Calculated properties

Task: estimate the r2SCAN meta-GGA result for a (001)-oriented Sc$_{7}$GeS$_{5}$ surface (#63) (S-terminated, with Sc, S and Sc beneath).
Answer: electron work function 4.20 eV

Q: What does r2SCAN meta-GGA give for a (101)-oriented Mg$_{4}$CuGa surface (#97) (Mg-terminated, with Cu beneath)?
A: The electron work function is 3.72 eV.

Task: estimate the r2SCAN+rVV10 result for the (211) surface of La3Pt3Bi4 (I-43d) (ending in Bi over La).
Answer: electron work function 3.44 eV

Task: estimate the r2SCAN meta-GGA result for the (011) surface of Cu2V6O15 (P-1).
Answer: electron work function 5.50 eV